{"formula": "ScPd₅P", "sg": "P4/mmm", "xc": "r2SCAN", "cell volume V [Å³]": 107.5, "number of atoms in the cell": 7}